Task: estimate the WC result for HfTiZr$_4$Ga$_4$ (P4/m, No. 83) (remark: another spin order may be lower).
Answer: magnetic moment per formula unit 1.67 μB

Q: What does r2SCAN+rVV10 give for FePtNi$_2$B$_2$ (Fmm2, No. 42) (remark: another spin order may be lower)?
A: The magnetic moment per formula unit is 2.72 μB.

Q: What does PBEsol give for Co$_5$In (P-62m, No. 189) (remark: another spin order may be lower)?
A: The magnetic moment per formula unit is 7.17 μB.

Task: estimate the r2SCAN+rVV10 result for C$_5$H$_9$BCl$_3$CuNO$_3$ (Cc, No. 9).
Answer: magnetic moment per formula unit 0.00 μB

Q: What does r2SCAN give for Zr$_2$CoGe$_2$ (C2/m, No. 12)?
A: The magnetic moment per formula unit is 0.00 μB.

Q: What does r2SCAN give for BaSrBe$_4$As$_4$ (P4/mmm, No. 123)?
A: The magnetic moment per formula unit is 0.00 μB.

Q: What does r2SCAN give for zinc-blende boron phosphide (F-43m, No. 216)?
A: The magnetic moment per formula unit is 0.00 μB.

Q: What does HSE03 give for CuNiO$_2$ (C2/m, No. 12) (remark: doubtful: it relaxed to a cell whose proportions differ from the given one's by over 8%; other calculations of this phase find no net moment)?
A: The magnetic moment per formula unit is 1.0 μB.